DFT results

amorphous Al2SiO5, Cr on Al's site, mean over sites; DFT-HSE06 (remark: this method missed its lab check; a learned potential made the glass; HSE06 spreads holes too much in silica); ε_vert(+2→+1) − E_VBM: 1.84 eV; vertical charge transition level below the CBM, charge +2 to +1: 3.89 eV; ε_vert(+1→0) − E_VBM: 3.56 eV; vertical charge transition level below the CBM, charge +1 to 0: 2.18 eV; ε_vert(0→-1) − E_VBM: 5.61 eV; vertical charge transition level below the CBM, charge 0 to -1: 0.13 eV
Ag₄Ba₂MgZn₃ (P4̄m2); DFT-r2SCAN; shear modulus of elasticity: 9.6 GPa; elastic modulus (E): 26.9 GPa; Poisson ratio: 0.40; crystal density: 6.41 g cm⁻³; modulus of hydrostatic compression: 47.0 GPa; universal anisotropy index A^U: 2.8
Pb3SI3Br (P21/m), (100) surface, ending in I over I and Pb, from the bulk band edges; r²SCAN+rVV10; surface electron affinity χ: 4.12 eV
LaHfTiIr2 (I-4m2); DFT-r2SCAN; electron occupation of the 3d subshell per titanium atom: 2.8; band center ε_3d − EF of occupied Ti states: -2.03 eV; electron occupation of the 5d subshell per iridium atom: 8.0; band center ε_5d − EF of occupied Ir states: -3.17 eV
Hf₂S₆Ti (C2/m); r²SCAN+rVV10 shifted to the HSE06 gap; principal refractive index at 589 nm (21° from a): 3.30; refractive index along the b axis at 589 nm: 3.88; index of refraction at 589 nm for light polarized 36° from the c-axis: 4.11
BaCuNiSi (P6̄m2); DFT-r2SCAN; atomic volume: 20.4 Å³/atom
NbS₅V (P2₁/m); r²SCAN+rVV10; V NQCC (absolute value): 1.88 MHz; highest pure quadrupole resonance frequency of vanadium: 0.394 MHz
Nd2MgNi2 (P4/mbm); DFT-r2SCAN; ⟨q_Bader⟩(Nd): 1.16 e; ⟨q_Bader⟩(Mg): 0.82 e; ⟨q_Bader⟩(Ni): -1.56 e
face-centered cubic Rh(100) contact on monoclinic Ca₃V₂O₈(100); r²SCAN+rVV10 with HSE06 band edges (remark: this method failed a lab check: a barrier's change between two metals on one substrate); barrier height ΦBn: 1.10 eV; barrier height ΦBp: 3.90 eV
Ba₃O₉ScTa₂ (P3̄m1); DFT-r2SCAN; density of states at the Fermi level: 0.21 per eV per atom
Rb2HfBr4F2 (C2/m); r²SCAN+rVV10; energy above the ground-state hull: 52 meV atom⁻¹; cohesive energy: 4.25 eV/atom; crystal density: 4.68 g cm⁻³; formation enthalpy with spin-orbit coupling: -2.462 eV/atom
Hf₇Mo (P4/mmm); DFT-PBEsol; N(E) within ~0.2 eV of EF: 1.476 states/eV per atom; Hill-averaged shear modulus GH: 40.73 GPa; E_VRH: 109.2 GPa; elastic stiffness coefficient c11: 183.2 GPa; elastic stiffness coefficient c12: 78.52 GPa; elastic stiffness coefficient c13: 94.58 GPa
BaLaO₆RuSr (R3); rev-vdW-DF2 (remark: not the ground state); total magnetic moment per atom: 0.30 μB/atom
film of rhombohedral NaN₃(011̄2) on orthorhombic ScAlO₃(001); r²SCAN+rVV10; work of separation: 1.08 J m-2; d_min (film–substrate): 2.22 Å; interface dipole: -1.83 eV
Au₉SrZn₃ (C2/m); DFT-r2SCAN; Drude plasma energy ħΩ_p: 5.54 eV; root-mean-square Fermi velocity: 8.70 ×10⁵ m/s; ρ0 × λ: 14.7 ×10⁻¹⁶ Ω m²; minimum unscreened plasma frequency: 5.22 eV; ħω_p (max): 5.71 eV; ρλ product along the best axis: 13.5 ×10⁻¹⁶ Ω m²
Cu₅Sn (Cmmm), (100)-oriented surface, film thickness 5.7 Å; DFT-HSE06; computed E_gap: 0.00 eV; vs observed: bulk Cu5Sn (phase not stated): band gap 0 eV (metallic, no gap)
Li₂WO₄ (lithium tungsten oxide) (R3̄); DFT-r2SCAN; elastic constant C15: -0.1 GPa
Cs₂HfF₆ (caesium hexafluorohafnate) (P3̄m1); DFT-r2SCAN; total magnetic moment per atom: 0.00 μB/atom
ordered Mg₀.₅Zn₀.₅Te (P4̄m2), Zn-on-Te antisite defect; r²SCAN+rVV10 with HSE06 band edges; no-phonon line energy for electron trapping by the defect in charge state +1: 1.31 eV; relaxation energy E_rel (electron capture, initial charge +1): 0.47 eV; mean phonon energy of the q → q − 1 electron-capture transition with q = +1: 17 meV; lower bound on the HR factor for electron capture at charge +1: 27.4; classical electron capture barrier for charge state +1: 0.38 eV; luminescence band maximum for radiative capture of an electron by the defect with charge +1: 0.84 eV
Ga₃Pt₄Sr₂Zr (P4̄m2); DFT-r2SCAN; partial DOS of Sr 4d states at EF per eV and Sr atom: 0.50; partial DOS of Zr 4d states at EF per eV and Zr atom: 1.34; partial DOS of Pt 5d states at EF per eV and Pt atom: 0.45; partial DOS of Ga 4s states at EF per eV and Ga atom: 0.047; partial DOS of Ga 4p states at EF per eV and Ga atom: 0.59
3R-AgO₂Sc; DFT-r2SCAN; lattice contribution to the thermal conductivity along a at 300 K (Boltzmann transport, r2SCAN functional): 21.08 W m⁻¹ K⁻¹; κL along b at 300 K (r2SCAN, phonon BTE): 21.08 W m⁻¹ K⁻¹; r2SCAN BTE lattice thermal conductivity along c at 300 K: 27.54 W m⁻¹ K⁻¹; mean free path above which phonons carry half of the heat at 300 K (Boltzmann transport, r²SCAN): 44.2 nm; isotope-pure κph at T = 300 K, averaged over directions (BTE, r2SCAN): 23.36 W m⁻¹ K⁻¹; proportion of heat-carrying phonon scattering due to four-phonon interactions in an r2SCAN BTE calculation at 300 K: 16.7 %
Mo3Ni2N (P4132), (100) surface, no spin; DFT-r2SCAN; work function φ: 4.42 eV
Ba₃KO₆Ta (R3̄c); DFT-r2SCAN; principal EFG component Vzz at the K site: -7.42 ×10²¹ V/m²; asymmetry parameter of the electric field gradient at K: 0.00; K NQCC (absolute value): 10.8 MHz; highest pure quadrupole resonance frequency of potassium: 5.41 MHz; principal EFG component Vzz at the Ba site: -16.8 ×10²¹ V/m²; asymmetry parameter of the electric field gradient at Ba: 0.02
FeGa₂MnNi₄ (P4/mmm), +3% [001] uniaxial strain, lateral dimensions fixed; DFT-PBEsol; computed E_gap: 0.00 eV
MoN₃Y (Ama2); DFT-r2SCAN; 1D u_rms(Y) at 0 K: 0.039 Å; 1D u_rms(Mo) at 0 K: 0.031 Å; 1D u_rms(N) at 0 K: 0.057 Å
CuMn2Se2S2 (F-43m); DFT-r2SCAN; elastic constant C11: 104 GPa; elastic constant C12: 65.4 GPa; elastic constant C44: 38.2 GPa
Na₂S₄SnZn (I4̄2m); PET-OMAD-S+D3(BJ) (machine-learned potential); lowest optical-branch frequency at the BZ center (negative for an imaginary mode): 61.55 cm-1
Cu₄InSc (F4̄3m); DFT-r2SCAN; imaginary part of the interband dielectric function at 0.5 eV: 0.01; imaginary part of the interband dielectric function at 0.75 eV: 8.9; imaginary part of the interband dielectric function at 1 eV: 47; imaginary part of the interband dielectric function at 1.25 eV: 91; imaginary part of the interband dielectric function at 1.5 eV: 75; imaginary part of the interband dielectric function at 2 eV: 26
As₂STi₅ (Pbam); DFT-r2SCAN; Drude plasma energy ħΩ_p: 2.42 eV; root-mean-square Fermi velocity: 2.91 ×10⁵ m/s; ρ0 × λ: 25.4 ×10⁻¹⁶ Ω m²; minimum unscreened plasma frequency: 2.22 eV; ħω_p (max): 2.57 eV; ρλ product along the best axis: 22.4 ×10⁻¹⁶ Ω m²
Rb₂TeO₄ (rubidium tellurate) (I4/mmm), neutral Rb vacancy, simulation box of 35 atoms; r²SCAN+D3(BJ); computed max. energy gap near EF: 1.866 eV; computed energy of the lowest unoccupied state relative to the highest occupied state: 0.000 eV
AsBr₂IZn₃ (Pm); r²SCAN+rVV10; I NQCC (absolute value): 445 MHz; highest pure quadrupole resonance frequency of iodine: 133 MHz
chalcopyrite copper gallium selenide; DFT-r2SCAN; mean on-site interatomic force constant (IFC) for Cu: 65 N/m; mean on-site interatomic force constant (IFC) for Ga: 149 N/m; mean on-site interatomic force constant (IFC) for Se: 146 N/m